Computed values

Ni2AuCu3 (P4/mmm) | DFT-HSE06 | cell volume (Z = 1) 73.96 Å³
Pt2NiSi4 (R-3m) | DFT-r2SCAN | unit-cell volume (hexagonal axes) 312.9 Å³ | number of atoms in the cell 21
Li6MgSn2 (Pnnm) | DFT-r2SCAN | unit-cell volume 321.7 Å³ | number of formula units Z 2 | volume per atom 17.87 Å³
B1 lead(II) selenide | optB86b-vdW | unit cell volume 233.2 Å³ | number of formula units Z 4
Ba2SrMg (P4mm) | DFT-r2SCAN | unit cell volume 208.6 Å³ | number of atoms in the cell 4 | volume per atom 52.14 Å³
Cs4SnO4 (P21/c) | DFT-r2SCAN | unit cell volume 941.0 Å³ | number of atoms in the cell 36
ScPS2Te2 (C2) | PET-OMAD-S+D3(BJ) (machine-learned potential) | volume of the unit cell (12 atoms) 301.3 Å³ | volume per atom 25.11 Å³
BiAuO(SO4) (P-1) | r2SCAN+rVV10 | unit-cell volume 229.0 Å³ | number of formula units Z 2
ordered GaTe0.25Se0.25S0.5 (Cm) | r2SCAN+D3(BJ) | volume of the conventional unit cell (16 atoms) 399.0 Å³
CsIn4Br5 (I4/m) | DFT-r2SCAN | volume of the conventional unit cell 784.2 Å³ | number of atoms in the cell 20
ScBN2 (P3m1) | PET-OMAD-S (machine-learned potential) | unit-cell volume 39.94 Å³ | number of atoms in the cell 4
Rb4Al5In (Imm2) | DFT-PBEsol | unit cell volume (20 atoms) 647.6 Å³